Simulation summary

- Ba3Er2O6 (barium erbium oxide) (space group R-3c): HSE (remark: 4f moments left out) total magnetic moment 0.00 μB per formula unit
- WVSb2 (tungsten vanadium antimonide) (space group P-6m2): GGA-PBE net magnetic moment 0.49 μB per formula unit
- Pb2NiIrO6 (lead nickel iridium oxide) (space group R3m): GGA-PBE net moment 0.00 μB per formula unit
- intermetallic CaCo4Zn8 (space group I4/mmm): r²SCAN net moment per formula unit 5.50 μB
- Hf2Al4C5 (space group R-3m): r²SCAN net moment per formula unit 0.00 μB
- Cs24Al2Si2Sb6P6Te (space group P-3): r²SCAN magnetic moment 0.00 μB per formula unit
- Ag16Al8B7PSe32 (space group P-4): r²SCANh total magnetic moment per formula unit 0.00 μB
- Sr2FeAlO5 (strontium iron aluminum oxide) (space group Ima2): r²SCAN+U total spin moment 0.00 μB/formula unit